First-principles data

GGA-PBEsol run on La₄YAcIn₂ in #139 finished: net moment per formula unit = 0.00 μB
r2SCAN+rVV10 run on BaZrN₂ in #129 finished: net moment per formula unit = 0.00 μB
r²SCAN run on gamma-Ca₂SiO₄ finished: net moment per formula unit = 0.00 μB
r²SCAN run on NaLiGd₂Mg₂Si₂O₈F₄ in #142 (remark: the magnetic order is undecided) finished: net moment per formula unit = 0.00 μB
r²SCAN run on SnGe2Si in I-42d finished: net moment per formula unit = 0.00 μB
r²SCAN run on Ni₂Si₃P₃ in #148 finished: net moment per formula unit = 0.00 μB
r²SCAN run on Ta₂FeCoPd₄ in #65 (remark: another spin order may be lower) finished: net moment per formula unit = 3.71 μB
r²SCAN run on AlBN₂ in #26 finished: net moment per formula unit = 0.00 μB
r²SCAN run on Ta3C2S2 in P-3m1 finished: net moment per formula unit = 0.00 μB
r2SCAN+U run on RaFe2(PO4)2 in P21/c finished: net moment per formula unit = 0.00 μB
GGA-PBE run on Y2PtTe2 in P-3m1 finished: net moment per formula unit = 0.00 μB
r²SCAN run on Lu₆PdCl₁₀ in #2 finished: net moment per formula unit = 0.00 μB
r²SCAN run on LaRuAsF in #129 finished: net moment per formula unit = 0.22 μB
r²SCAN run on Pu₂ClF₆ in #71 finished: net moment per formula unit = 9.0 μB
r2SCAN+rVV10 run on KTaF₆ in #216 finished: net moment per formula unit = 0.00 μB
r2SCAN+rVV10 run on Cd2TeS in R3m finished: net moment per formula unit = 0.00 μB
r²SCAN run on CaSb₃ in #2 finished: net moment per formula unit = 0.00 μB
r²SCAN run on Hg₃MnSe₄ in #31 finished: net moment per formula unit = 0.00 μB
r²SCAN run on SmNiSi₃ in #107 (remark: 4f moments left out) finished: net moment per formula unit = 0.00 μB
r²SCAN run on Na2IrAs in Cmcm finished: net moment per formula unit = 0.00 μB
GGA-PBE run on HfCoGe in #62 finished: net moment per formula unit = 0.00 μB
r2SCAN+D4 run on Br₂O in #33 finished: net moment per formula unit = 0.00 μB
optB88-vdW run on FeRh₆Pd in #25 (remark: not the ground state) finished: net moment per formula unit = 3.55 μB
r²SCAN run on NbPt₂ in #71 finished: net moment per formula unit = 0.00 μB
r²SCAN run on NaGdO₂ in #141 finished: net moment per formula unit = 0.00 μB
GGA-PBE run on half-Heusler ThNiSn finished: net moment per formula unit = 0.00 μB
r2SCAN+rVV10 run on Hg₂ZnMnTe₄ in #121 finished: net moment per formula unit = 0.00 μB
GGA-PBEsol run on Mg2Ge in P63/mmc finished: net moment per formula unit = 0.00 μB
r²SCAN run on Ru2P in Fm-3m finished: net moment per formula unit = 0.00 μB
optB86b-vdW run on GeSb4Se7 in P-3m1 finished: net moment per formula unit = 0.00 μB
r²SCAN run on Na2CaFeF7 in Ima2 (remark: another spin order may be lower) finished: net moment per formula unit = 5.00 μB
r²SCAN run on MoFeIr₂ in #139 finished: net moment per formula unit = 2.65 μB